Calculated properties

Task: estimate the r²SCAN result for orthorhombic Sr2BiO4 in Pbam (remark: metallic, and in good metals electrons carry most of the heat).
Answer: Pugh's ductility index (B/G) 2.07, longitudinal elastic wave velocity (v_l) 4.99 km s⁻¹, transverse sound velocity 2.71 km s⁻¹, average elastic wave velocity v_m 3.02 km s⁻¹, θ_D 356 K and minimal lattice thermal conductivity (k_min) 0.90 W/(m K)

Q: What does r2SCAN+rVV10 give for trigonal MnTi2S6 in P-3m1?
A: The Pugh's ductility index (B/G) is 1.39, the longitudinal elastic wave velocity (v_l) is 4.90 km s⁻¹, the transverse sound velocity is 2.97 km s⁻¹, the average elastic wave velocity v_m is 3.28 km s⁻¹, the θ_D is 367 K and the minimal lattice thermal conductivity (k_min) is 0.85 W/(m K).

Task: estimate the r²SCAN result for beta-Mg2P2O7 in C2/m.
Answer: Pugh's ductility index (B/G) 1.85, longitudinal elastic wave velocity (v_l) 8.43 km s⁻¹, transverse sound velocity 4.72 km s⁻¹, average elastic wave velocity v_m 5.26 km s⁻¹, θ_D 711 K and minimal lattice thermal conductivity (k_min) 2.1 W/(m K)

Task: estimate the r²SCAN result for orthorhombic MgPd2In in Cmcm (remark: metallic, and in good metals electrons carry most of the heat).
Answer: Pugh's ductility index (B/G) 3.30, longitudinal elastic wave velocity (v_l) 4.38 km s⁻¹, transverse sound velocity 2.03 km s⁻¹, average elastic wave velocity v_m 2.29 km s⁻¹, θ_D 267 K and minimal lattice thermal conductivity (k_min) 0.72 W/(m K)

Task: estimate the r²SCAN result for orthorhombic SrCu2Ga5 in Immm (remark: metallic, and in good metals electrons carry most of the heat).
Answer: Pugh's ductility index (B/G) 1.70, longitudinal elastic wave velocity (v_l) 4.44 km s⁻¹, transverse sound velocity 2.55 km s⁻¹, average elastic wave velocity v_m 2.83 km s⁻¹, θ_D 323 K and minimal lattice thermal conductivity (k_min) 0.78 W/(m K)

Q: What does r²SCAN give for tetragonal Sc4Ir5Ga in P4/mmm (remark: metallic, and in good metals electrons carry most of the heat)?
A: The Pugh's ductility index (B/G) is 2.47, the longitudinal elastic wave velocity (v_l) is 4.84 km s⁻¹, the transverse sound velocity is 2.48 km s⁻¹, the average elastic wave velocity v_m is 2.78 km s⁻¹, the θ_D is 328 K and the minimal lattice thermal conductivity (k_min) is 0.86 W/(m K).

Q: What does r²SCAN give for rhombohedral Sr3SeO6 in R-3?
A: The Pugh's ductility index (B/G) is 3.25, the longitudinal elastic wave velocity (v_l) is 5.57 km s⁻¹, the transverse sound velocity is 2.60 km s⁻¹, the average elastic wave velocity v_m is 2.93 km s⁻¹, the θ_D is 363 K and the minimal lattice thermal conductivity (k_min) is 1.0 W/(m K).

Q: What does r²SCAN give for orthorhombic SrLa2O4 in Pnma?
A: The Pugh's ductility index (B/G) is 1.97, the longitudinal elastic wave velocity (v_l) is 4.84 km s⁻¹, the transverse sound velocity is 2.66 km s⁻¹, the average elastic wave velocity v_m is 2.97 km s⁻¹, the θ_D is 346 K and the minimal lattice thermal conductivity (k_min) is 0.87 W/(m K).

Q: What does r2SCAN+U give for monoclinic Ca3Fe2Si4O14 in C2/c?
A: The Pugh's ductility index (B/G) is 2.41, the longitudinal elastic wave velocity (v_l) is 6.79 km s⁻¹, the transverse sound velocity is 3.51 km s⁻¹, the average elastic wave velocity v_m is 3.93 km s⁻¹, the θ_D is 514 K and the minimal lattice thermal conductivity (k_min) is 1.5 W/(m K).

Task: estimate the r²SCAN result for tetragonal TiNb2Ga2 in P4/mbm (remark: metallic, and in good metals electrons carry most of the heat).
Answer: Pugh's ductility index (B/G) 1.54, longitudinal elastic wave velocity (v_l) 6.38 km s⁻¹, transverse sound velocity 3.76 km s⁻¹, average elastic wave velocity v_m 4.17 km s⁻¹, θ_D 486 K and minimal lattice thermal conductivity (k_min) 1.2 W/(m K)

Q: What does r²SCAN give for orthorhombic lithium cuprate (Li2CuO2) in Immm?
A: The Pugh's ductility index (B/G) is 2.00, the longitudinal elastic wave velocity (v_l) is 6.68 km s⁻¹, the transverse sound velocity is 3.66 km s⁻¹, the average elastic wave velocity v_m is 4.08 km s⁻¹, the θ_D is 569 K and the minimal lattice thermal conductivity (k_min) is 1.7 W/(m K).

Q: What does r2SCAN+U give for CoO2H in R-3m?
A: The Pugh's ductility index (B/G) is 2.94, the longitudinal elastic wave velocity (v_l) is 8.23 km s⁻¹, the transverse sound velocity is 3.98 km s⁻¹, the average elastic wave velocity v_m is 4.48 km s⁻¹, the θ_D is 678 K and the minimal lattice thermal conductivity (k_min) is 2.3 W/(m K).